Simulation summary

According to r²SCAN, cubic Li2ZnF4 in Fd-3m, no. 227 has a total spin moment of 0.00 μB/formula unit.

At the HSE level, GdNbS4 in C2/c (remark: another spin order may be lower) shows a net magnetic moment of 7.00 μB/formula unit.

At the WC level, trigonal CrVMoN3 in P3m1, no. 156 (remark: doubtful; another spin order may be lower) shows a total spin moment per formula unit of 1.18 μB.

According to r2SCAN+rVV10, rhombohedral Mn3RuGaSb5 in R3m, no. 160 (remark: the magnetic order is undecided) has a magnetic moment per formula unit of 11.20 μB.

At the GGA-PBE level, rhombohedral OH3Cl in R3m, no. 160 shows a total spin moment of 0.00 μB per formula unit.

According to r2SCAN+rVV10, hexagonal Al2HfTe4 in P6_3/mmc, no. 194 has a magnetic moment of 0.00 μB per formula unit.

According to r²SCAN, rhombohedral CuBeScTe3 in R3m, no. 160 has a net magnetic moment of 0.00 μB/formula unit.

At the GGA-PBEsol level, cubic NaBa2RuO6 in Fm-3m, no. 225 shows a magnetic moment per formula unit of 0.43 μB.

According to r²SCAN, monoclinic Sr2BiCuO6 in C2/m, no. 12 has a total magnetic moment of 0.00 μB/formula unit.

According to WC, trigonal Mn5Hg3S8 in P3m1, no. 156 (remark: not the ground state) has a total magnetic moment per formula unit of 24.98 μB.

At the HSEsol level, trigonal V2MoS2Se4 in P3m1, no. 156 (remark: other calculations of this phase find no net moment) shows a magnetic moment per formula unit of 2.00 μB.

According to r2SCAN-L, cubic Co8Fe4SnSi3 in Pm-3m, no. 221 (remark: another spin order may be lower) has a magnetic moment per formula unit of 22.93 μB.

At the r²SCAN level, tetragonal BaLa2Cu2O7 in I4/mmm, no. 139 shows a magnetic moment of 0.00 μB per formula unit.

According to GGA-PBEsol, tetragonal IrNi12Ga3 in P4/mmm, no. 123 (remark: another spin order may be lower) has a magnetic moment of 3.19 μB per formula unit.

According to r2SCAN+rVV10, rhombohedral Hg3SbS4Cl in R3m, no. 160 has a magnetic moment of 0.00 μB per formula unit.

At the GGA-PBE level, rhombohedral CrRu3Si4 in R3, no. 146 shows a net magnetic moment of 1.59 μB/formula unit.

At the r²SCAN level, tetragonal Nb2Cu in P4/nmm, no. 129 shows a magnetic moment of 0.00 μB/formula unit.

According to r2SCAN+D4, tetragonal ThHfTe2F4 in P4mm, no. 99 has a magnetic moment per formula unit of 0.00 μB.

At the r²SCAN level, trigonal Pr8YGa in P-3m1, no. 164 (remark: 4f moments left out) shows a magnetic moment of 0.00 μB/formula unit.

According to r²SCAN, Dy2Tl5In in P4/mmm (remark: 4f moments left out) has a magnetic moment of 0.00 μB/formula unit.

According to r²SCAN, ScCo in Pm-3m has a magnetic moment of 0.25 μB per formula unit.

At the r²SCAN level, FeNi2Zn in I4/mmm shows a total spin moment of 4.13 μB per formula unit.

According to r²SCAN, IrCuBe2 in Fm-3m has a net magnetic moment per formula unit of 0.00 μB.

At the r²SCAN level, Sr3ReO6 in P21/c shows a magnetic moment of 1.0 μB per formula unit.